Simulation summary

[DFT (PBEsol)] Ba2SrRu3O9 in R-3m: volume of the conventional unit cell (hexagonal axes) = 591.2 Å³, number of atoms in the cell = 45
[PET-OMat-S (machine-learned potential)] monoclinic lithium chromium molybdenum oxide Li₃Cr₂MoO₆ in C2/m: volume of the conventional unit cell (24 atoms) = 234.0 Å³
[r2SCAN+rVV10] orthorhombic HgAu₂GeTe₄ in I222: volume of the conventional unit cell (Z = 2) = 475.8 Å³
[DFT-LDA] Ac2NOBr in I-4m2: volume of the conventional unit cell (10 atoms) = 232.2 Å³
[r2SCANh] tetragonal titanium tantalum oxide Ti₁₅TaO₃₂ in P-4m2: volume of the conventional unit cell (Z = 1) = 547.7 Å³
[PET-MAD-S 1.6+D3(BJ) (machine-learned potential)] rhombohedral Cd₇S₂Se₃Te₂ in R3m: volume of the conventional unit cell (hexagonal axes, Z = 3) = 1217 Å³
[r2SCAN+rVV10] triclinic GaAsO₃ in P-1: volume of the conventional unit cell = 150.5 Å³, number of formula units Z = 2, volume per atom = 15.05 Å³
[r2SCAN+rVV10] BaAsS3 in P21/c: volume of the conventional unit cell (Z = 4) = 510.6 Å³, volume per atom = 25.53 Å³
[MACE-MPA-0 (machine-learned potential)] orthorhombic Hf₂Mo₂CN in Cmmm: volume of the conventional unit cell (Z = 2) = 170.8 Å³, volume per atom = 14.24 Å³
[DFT (r2SCAN)] trigonal cesium sodium platinum fluoride CsNaPtF₆ in P312: volume of the conventional unit cell = 180.5 Å³, number of formula units Z = 1
[PET-OMat-S (machine-learned potential)] cubic magnesium plumbide (Mg₂Pb) in Fm-3m: volume of the conventional unit cell (Z = 4) = 330.2 Å³
[r2SCAN+rVV10] alpha-Hg₃S₂Cl₂: volume of the conventional unit cell (28 atoms) = 714.8 Å³
[r2SCAN+U+rVV10] monoclinic calcium titanium fluoride CaTiF₅ in C2/c: volume of the conventional unit cell (Z = 4) = 414.4 Å³, volume per atom = 14.80 Å³
[MS2] Ti2Ga in P63/mmc: volume of the conventional unit cell = 95.10 Å³, number of atoms in the cell = 6, volume per atom = 15.85 Å³
[DFT (PBE)] orthorhombic Hg₂TeS in Imma: volume of the conventional unit cell = 723.2 Å³, number of formula units Z = 4
[DFT (PBE)] tetragonal Cu₂ScN₂I in I-4m2: volume of the conventional unit cell = 176.5 Å³, number of formula units Z = 2